First-principles data

B3LYP predicts that LiBaF3 (space group Pm-3m, no. 221) has a calculated least direct gap of 9.07 eV. Experiment gives it a band gap of 9.8 eV.
r²SCAN predicts that SrGaNbO5 (space group C2/c) has a field gradient Vzz (Sr) of 10.9 ×10²¹ V/m², a field gradient's asymmetry (Sr) of 0.09, a quadrupole coupling size (Sr) of 80.4 MHz, a highest NQR line (Sr) of 13.4 MHz, a field gradient Vzz (Ga) of 2.39 ×10²¹ V/m² and a field gradient's asymmetry (Ga) of 0.40.